Computed values

## ordered Cd$_{0.25}$Zn$_{0.75}$Se (P-43m), Zn 2p core level, reference: zinc, in space group 194
r2SCAN meta-GGA results
binding energy from the valence band top: 1021.17 eV
binding energy shift: -0.63 eV
initial state part of the shift: -1.77 eV
screening part of the shift: 1.14 eV

## ordered Hf$_{0.5}$Zr$_{0.5}$O$_2$ (P2$_1$), Hf 4f7/2 core level
HSE06 hybrid DFT results
binding energy from the valence band top: 13.63 eV

## GaVO4 (Cmcm), V 2p3/2 core level
HSE06 hybrid DFT results
binding energy from the valence band top: 513.97 eV

## CdCN2 (R-3m), Cd 3d core level, reference: cadmium, in space group 194
r2SCAN meta-GGA results
binding energy from the valence band top: 404.18 eV
binding energy shift: -1.02 eV
initial state part of the shift: -2.72 eV
screening part of the shift: 1.70 eV

## strontium tantalum oxide (SrTa$_2$O$_6$) (Pnma), Sr 3d5/2 core level
HSE06 hybrid DFT results
binding energy from the valence band top: 128.96 eV

## BaCoOS (Cmcm), Ba 3d core level, reference: barium, in space group 229
r2SCAN meta-GGA results
binding energy from the valence band top: 779.70 eV
binding energy shift: -0.80 eV
initial state part of the shift: -2.22 eV
screening part of the shift: 1.42 eV

## stannite-type Cu$_2$HgSiTe$_4$, Si 2p core level, reference: silicon, in space group 227
r2SCAN meta-GGA results
binding energy from the valence band top: 100.40 eV
binding energy shift: 1.61 eV
initial state part of the shift: 1.90 eV
screening part of the shift: -0.30 eV

## orthorhombic Ni$_4$Nb$_2$O$_9$ (Pbcn), O 1s core level
r2SCAN+U results
binding energy from the valence band top: 528.66 eV